DFT results

compound & symmetry & method & worst-axis ρ_0λ [×10⁻¹⁶ Ω m²] \\
\hline
tetragonal MoFe4Al3 & P4/mmm & r²SCAN & 23.6 \\